Computed values

crystal & symmetry & system & method & remark & result \\
\hline
Ga3Se2S2 & C2/m & - & r²SCAN+rVV10 & - & density ρ 5.25 g/cc; E_compound − E_competing phases 180 meV atom⁻¹; cohesive energy per atom 3.50 eV per atom; D(E_F) 0.17 per eV per atom \\
amorphous In19Sb19Ge13Se49 & - & - & r²SCAN+rVV10 & a learned potential made the glass & density ρ 5.376 g/cc; Young's modulus E 28.692 GPa; mean coordination number (MCN) 3.207; average distance between bonded atoms 2.672 Å; ΔE_form -0.282 eV per atom \\
Hg3P8 & P-3m1 & - & r²SCAN+D4 & - & density ρ 4.92 g/cc; E_compound − E_competing phases 92 meV atom⁻¹ \\
amorphous Ge23Si25Te52 & - & - & r²SCAN+rVV10 & a learned potential made the glass & density ρ 4.705 g/cc; Young's modulus E 26.028 GPa; mean coordination number (MCN) 2.957; average distance between bonded atoms 2.577 Å; ΔE_form 0.059 eV per atom \\
La6O8(O2) & C2/m & - & r²SCAN & - & density ρ 6.28 g/cc; E_compound − E_competing phases 31 meV atom⁻¹; cohesive energy per atom 6.70 eV per atom \\
ScBi & P63/mmc & - & r²SCAN+rVV10 & - & density ρ 7.73 g/cc; E_compound − E_competing phases -187 meV atom⁻¹; cohesive energy per atom 4.24 eV per atom; D(E_F) 0.20 per eV per atom \\
MgZnIn2 & P4/mmm & - & r²SCAN+rVV10 & - & density ρ 6.36 g/cc; E_compound − E_competing phases 85 meV atom⁻¹; cohesive energy per atom 2.21 eV per atom; D(E_F) 0.34 per eV per atom \\
scheelite-type HfGeO4 & - & - & r²SCAN & - & density ρ 8.44 g/cc; E_compound − E_competing phases -18 meV atom⁻¹; cohesive energy per atom 6.43 eV per atom \\
CdRhNiHg & F-43m & - & r²SCAN & - & density ρ 12.51 g/cc; average distance from each atom to its closest neighbor 2.735 Å; a 6.316 Å; ⟨d⟩ from the Hg site to its 8 NNs 2.735 Å \\
Co2ZrAl & Fm-3m & - & r²SCAN & - & density ρ 6.98 g/cc; E_compound − E_competing phases -86 meV atom⁻¹; cohesive energy per atom 5.20 eV per atom; D(E_F) 0.24 per eV per atom \\
RuAl12 & Im-3 & - & r²SCAN & - & density ρ 3.39 g/cc; E_compound − E_competing phases 5 meV atom⁻¹; cohesive energy per atom 3.98 eV per atom; D(E_F) 0.26 per eV per atom \\
Zr12V12BC17 & C2/m & no spin & r²SCAN & - & density ρ 6.08 g/cc; cohesive energy per atom 6.98 eV per atom; D(E_F) 0.364 per eV per atom \\